According to DFT-r2SCAN, CrFe₃Pd₆ (P2₁/m, No. 11) has a convex hull distance ΔE_hull of 54 meV atom⁻¹, an atomisation energy per atom of 4.31 eV/atom, a density of states at the Fermi energy of 0.66 per eV per atom, a bare Sommerfeld coefficient of 15.5 mJ/(mol K²) and a ρ_calc of 9.98 g/cm3.
At the r2SCAN+rVV10 level, CeSbTe (P4/nmm) shows a convex hull distance ΔE_hull of 0.0 meV atom⁻¹, an atomisation energy per atom of 4.60 eV/atom, a density of states at the Fermi energy of 0.62 per eV per atom, a bare Sommerfeld coefficient of 4.38 mJ/(mol K²), a ρ_calc of 7.22 g/cm3 and a ΔH_f (incl. SOC) of -1.387 eV/atom.
At the DFT-r2SCAN level, Sc₄Ni₂CuGa (R-3m, No. 166) shows a convex hull distance ΔE_hull of 23 meV atom⁻¹, an atomisation energy per atom of 4.48 eV/atom, a density of states at the Fermi energy of 0.58 per eV per atom, a bare Sommerfeld coefficient of 10.96 mJ/(mol K²) and a ρ_calc of 5.35 g/cm3.
According to DFT-r2SCAN, V₂FeGe (P2₁/m, No. 11) has a convex hull distance ΔE_hull of 69 meV atom⁻¹, an atomisation energy per atom of 4.72 eV/atom, a density of states at the Fermi energy of 0.51 per eV per atom, a bare Sommerfeld coefficient of 4.80 mJ/(mol K²) and a ρ_calc of 7.37 g/cm3.
According to DFT-r2SCAN, AgPdO3 (Cmmm) has a convex hull distance ΔE_hull of 12 meV atom⁻¹, an atomisation energy per atom of 3.46 eV/atom, a density of states at the Fermi energy of 0.41 per eV per atom, a bare Sommerfeld coefficient of 4.85 mJ/(mol K²) and a ρ_calc of 7.40 g/cm3.
According to DFT-r2SCAN, SrNi2Ga5 (Immm) has a convex hull distance ΔE_hull of 29 meV atom⁻¹, an atomisation energy per atom of 3.63 eV/atom, a density of states at the Fermi energy of 0.26 per eV per atom, a bare Sommerfeld coefficient of 4.88 mJ/(mol K²) and a ρ_calc of 6.70 g/cm3.
According to DFT-r2SCAN, InHf₄N₂S (P-6m2, No. 187) has a convex hull distance ΔE_hull of 77 meV atom⁻¹, an atomisation energy per atom of 6.44 eV/atom, a density of states at the Fermi energy of 0.30 per eV per atom, a bare Sommerfeld coefficient of 5.68 mJ/(mol K²), a ρ_calc of 11.88 g/cm3 and a ΔH_f (incl. SOC) of -1.392 eV/atom.
According to DFT-r2SCAN, Hf₁₁Ni₄Zn₉ (Cmmm, No. 65) has a convex hull distance ΔE_hull of 3 meV atom⁻¹, an atomisation energy per atom of 4.58 eV/atom, a density of states at the Fermi energy of 0.47 per eV per atom, a bare Sommerfeld coefficient of 26.6 mJ/(mol K²), a ρ_calc of 11.4 g/cm3 and a ΔH_f (incl. SOC) of -0.340 eV/atom.
According to DFT-r2SCAN, Sc3AsP (Pmmn) has a convex hull distance ΔE_hull of 62 meV atom⁻¹, an atomisation energy per atom of 4.98 eV/atom, a density of states at the Fermi energy of 0.54 per eV per atom, a bare Sommerfeld coefficient of 6.30 mJ/(mol K²) and a ρ_calc of 4.00 g/cm3.
According to r2SCAN+rVV10, Ba₃Nb₂O₇ (Cmmm, No. 65) has a convex hull distance ΔE_hull of 80 meV atom⁻¹, an atomisation energy per atom of 6.41 eV/atom, a density of states at the Fermi energy of 0.24 per eV per atom, a bare Sommerfeld coefficient of 6.7 mJ/(mol K²) and a ρ_calc of 6.52 g/cm3.
At the DFT-r2SCAN level, Cu₂OI (I-42d, No. 122) shows a convex hull distance ΔE_hull of 141 meV atom⁻¹, an atomisation energy per atom of 3.32 eV/atom, a density of states at the Fermi energy of 0.48 per eV per atom, a bare Sommerfeld coefficient of 4.52 mJ/(mol K²), a ρ_calc of 6.27 g/cm3 and a ΔH_f (incl. SOC) of -0.350 eV/atom.
According to DFT-r2SCAN, Hf₆NbSn₂ (P-62m, No. 189) has a convex hull distance ΔE_hull of 57 meV atom⁻¹, an atomisation energy per atom of 5.88 eV/atom, a density of states at the Fermi energy of 0.50 per eV per atom, a bare Sommerfeld coefficient of 10.71 mJ/(mol K²), a ρ_calc of 11.74 g/cm3 and a ΔH_f (incl. SOC) of -0.201 eV/atom.
According to r2SCAN+U, CuNiCrO₄ (Imma, No. 74) has a convex hull distance ΔE_hull of 46 meV atom⁻¹, a density of states at the Fermi energy of 0.30 per eV per atom, a bare Sommerfeld coefficient of 4.90 mJ/(mol K²) and a ρ_calc of 5.66 g/cm3.
At the DFT-r2SCAN level, TiV5Fe6 (Cmmm) shows a convex hull distance ΔE_hull of 48 meV atom⁻¹, an atomisation energy per atom of 4.75 eV/atom, a density of states at the Fermi energy of 0.69 per eV per atom, a bare Sommerfeld coefficient of 19.6 mJ/(mol K²) and a ρ_calc of 6.88 g/cm3.
According to DFT-r2SCAN, Y₂ZnGa (Fm-3m, No. 225) has a convex hull distance ΔE_hull of 30 meV atom⁻¹, an atomisation energy per atom of 3.69 eV/atom, a density of states at the Fermi energy of 0.61 per eV per atom, a bare Sommerfeld coefficient of 5.76 mJ/(mol K²) and a ρ_calc of 5.75 g/cm3.
At the DFT-r2SCAN level, Rh2GeSi (Pmn21) shows a convex hull distance ΔE_hull of 14 meV atom⁻¹, an atomisation energy per atom of 5.55 eV/atom, a density of states at the Fermi energy of 0.38 per eV per atom, a bare Sommerfeld coefficient of 3.64 mJ/(mol K²) and a ρ_calc of 8.88 g/cm3.
According to DFT-r2SCAN, YSc₂Cu₄Si₄ (Immm, No. 71) has a convex hull distance ΔE_hull of 0.0 meV atom⁻¹, an atomisation energy per atom of 4.89 eV/atom, a density of states at the Fermi energy of 0.21 per eV per atom, a bare Sommerfeld coefficient of 5.3 mJ/(mol K²) and a ρ_calc of 5.32 g/cm3.
At the DFT-r2SCAN level, Hf₂TiPd₄As₄ (Pm, No. 6) shows a convex hull distance ΔE_hull of 5 meV atom⁻¹, an atomisation energy per atom of 4.94 eV/atom, a density of states at the Fermi energy of 0.09 per eV per atom, a bare Sommerfeld coefficient of 2.4 mJ/(mol K²), a ρ_calc of 9.77 g/cm3 and a ΔH_f (incl. SOC) of -0.816 eV/atom.
According to DFT-r2SCAN, La₂MnRh₄As₃ (P-4m2, No. 115) has a convex hull distance ΔE_hull of 31 meV atom⁻¹, an atomisation energy per atom of 5.14 eV/atom, a density of states at the Fermi energy of 0.54 per eV per atom, a bare Sommerfeld coefficient of 12.7 mJ/(mol K²) and a ρ_calc of 8.73 g/cm3.
According to DFT-r2SCAN, MgMnAu₄Al₂ (R-3m, No. 166) has a convex hull distance ΔE_hull of 29 meV atom⁻¹, an atomisation energy per atom of 3.66 eV/atom, a density of states at the Fermi energy of 0.25 per eV per atom, a bare Sommerfeld coefficient of 4.72 mJ/(mol K²), a ρ_calc of 11.68 g/cm3 and a ΔH_f (incl. SOC) of -0.447 eV/atom.
At the DFT-r2SCAN level, Ba7RhAu3 (Cm) shows a convex hull distance ΔE_hull of 57 meV atom⁻¹, an atomisation energy per atom of 3.20 eV/atom, a density of states at the Fermi energy of 0.65 per eV per atom, a bare Sommerfeld coefficient of 16.8 mJ/(mol K²), a ρ_calc of 6.20 g/cm3 and a ΔH_f (incl. SOC) of -0.469 eV/atom.
According to DFT-r2SCAN, BaAu₂Sn (R-3m, No. 166) has a convex hull distance ΔE_hull of 94 meV atom⁻¹, an atomisation energy per atom of 3.65 eV/atom, a density of states at the Fermi energy of 0.35 per eV per atom, a bare Sommerfeld coefficient of 3.32 mJ/(mol K²), a ρ_calc of 9.66 g/cm3 and a ΔH_f (incl. SOC) of -0.604 eV/atom.
According to DFT-r2SCAN, Mg4RhIrSi2 (P-6m2) has a convex hull distance ΔE_hull of 1 meV atom⁻¹, an atomisation energy per atom of 4.21 eV/atom, a density of states at the Fermi energy of 0.18 per eV per atom, a bare Sommerfeld coefficient of 3.52 mJ/(mol K²), a ρ_calc of 5.60 g/cm3 and a ΔH_f (incl. SOC) of -0.606 eV/atom.
At the r2SCAN+rVV10 level, CsRb₂AuO (P4/mmm, No. 123) shows a convex hull distance ΔE_hull of 56 meV atom⁻¹, an atomisation energy per atom of 2.57 eV/atom, a density of states at the Fermi energy of 0.14 per eV per atom, a bare Sommerfeld coefficient of 1.70 mJ/(mol K²), a ρ_calc of 5.05 g/cm3 and a ΔH_f (incl. SOC) of -0.727 eV/atom.
According to DFT-r2SCAN, ScCoNiZn (F-43m, No. 216) has a convex hull distance ΔE_hull of 82 meV atom⁻¹, an atomisation energy per atom of 4.00 eV/atom, a density of states at the Fermi energy of 0.32 per eV per atom, a bare Sommerfeld coefficient of 3.08 mJ/(mol K²) and a ρ_calc of 7.06 g/cm3.
According to r2SCAN+U, CoPtO₄ (P2₁/c, No. 14) has a convex hull distance ΔE_hull of 42 meV atom⁻¹, a density of states at the Fermi energy of 0.36 per eV per atom, a bare Sommerfeld coefficient of 5.10 mJ/(mol K²), a ρ_calc of 9.01 g/cm3 and a ΔH_f (incl. SOC) of -0.846 eV/atom.
At the DFT-r2SCAN level, CrMnIr₂ (Pmm2, No. 25) shows a convex hull distance ΔE_hull of 42 meV atom⁻¹, an atomisation energy per atom of 5.57 eV/atom, a density of states at the Fermi energy of 0.58 per eV per atom, a bare Sommerfeld coefficient of 5.44 mJ/(mol K²), a ρ_calc of 14.94 g/cm3 and a ΔH_f (incl. SOC) of -0.327 eV/atom.
At the DFT-r2SCAN level, MgMoRh₆ (P4/mmm, No. 123) shows a convex hull distance ΔE_hull of 0.0 meV atom⁻¹, an atomisation energy per atom of 5.28 eV/atom, a density of states at the Fermi energy of 0.81 per eV per atom, a bare Sommerfeld coefficient of 15.36 mJ/(mol K²) and a ρ_calc of 10.87 g/cm3.
At the r2SCAN+rVV10 level, Au₂I₆Br (P-1, No. 2) shows a convex hull distance ΔE_hull of 58 meV atom⁻¹, an atomisation energy per atom of 1.99 eV/atom, a density of states at the Fermi energy of 0.43 per eV per atom, a bare Sommerfeld coefficient of 9.18 mJ/(mol K²), a ρ_calc of 6.15 g/cm3 and a ΔH_f (incl. SOC) of 0.001 eV/atom.
At the DFT-r2SCAN level, Ac₂AgIrO₈ (P-1, No. 2) shows a convex hull distance ΔE_hull of 72 meV atom⁻¹, an atomisation energy per atom of 5.13 eV/atom, a density of states at the Fermi energy of 0.08 per eV per atom, a bare Sommerfeld coefficient of 2.3 mJ/(mol K²), a ρ_calc of 8.59 g/cm3 and a ΔH_f (incl. SOC) of -1.826 eV/atom.
According to DFT-r2SCAN, BaPt3In2 (P6/mmm) has a convex hull distance ΔE_hull of 6 meV atom⁻¹, an atomisation energy per atom of 4.73 eV/atom, a density of states at the Fermi energy of 0.28 per eV per atom, a bare Sommerfeld coefficient of 3.90 mJ/(mol K²), a ρ_calc of 12.14 g/cm3 and a ΔH_f (incl. SOC) of -0.716 eV/atom.
According to DFT-r2SCAN, Sr₅CaZn₄ (P4/mmm, No. 123) has a convex hull distance ΔE_hull of 43 meV atom⁻¹, an atomisation energy per atom of 1.83 eV/atom, a density of states at the Fermi energy of 0.77 per eV per atom, a bare Sommerfeld coefficient of 18.2 mJ/(mol K²) and a ρ_calc of 3.71 g/cm3.